First-principles data

formula	symmetry	functional	result
tetragonal MnPd12Cu3	P4/mmm	DFT-r2SCAN	energy above the convex hull 8 meV per atom; atomisation energy per atom 4.15 eV atom⁻¹; electronic DOS g(E_F) 0.92 per eV per atom; bare Sommerfeld coefficient 34.7 mJ/(mol K²); ρ 11.04 g/cm³
Ni3InTe2	I4/mmm	DFT-r2SCAN	energy above the convex hull 91 meV per atom; atomisation energy per atom 3.62 eV atom⁻¹; electronic DOS g(E_F) 0.46 per eV per atom; bare Sommerfeld coefficient 6.54 mJ/(mol K²); ρ 7.75 g/cm³; formation energy with SOC -0.129 eV atom⁻¹
rhombohedral Ca3LaNi8	R3m	DFT-r2SCAN	energy above the convex hull 15 meV per atom; atomisation energy per atom 4.11 eV atom⁻¹; electronic DOS g(E_F) 0.98 per eV per atom; bare Sommerfeld coefficient 27.6 mJ/(mol K²); ρ 6.59 g/cm³
Nb4C3N	P2/c	DFT-r2SCAN	energy above the convex hull 28 meV per atom; atomisation energy per atom 7.46 eV atom⁻¹; electronic DOS g(E_F) 0.28 per eV per atom; bare Sommerfeld coefficient 5.20 mJ/(mol K²); ρ 7.83 g/cm³